DFT results

Within DFT-PBEsol, Ti2VCN2 in Imm2 (remark: without LO-TO splitting) is found to have a highest zone-center phonon of 689 cm⁻¹.